DFT results

compound & space group & theory & result \\
\hline
rhombohedral NiZnSn$_{2}$O$_{6}$ (nickel zinc tin oxide) & R3, no. 146 & PBEsol+DMFT & calculated VBM–CBM gap 2.79 eV \\
MnSnI4 & C2/m & r2SCAN+U+rVV10 shifted to the HSE06 gap & calculated absorption edge offset above E$_{g}$ 0.23 eV; threshold energy for direct absorption of 10 per micrometer 3.22 eV; α$_{direct}$ at λ = 589 nm 0.00 per μm; photovoltaic efficiency limit of a 0.5 μm film from direct optical transitions 5.6 % \\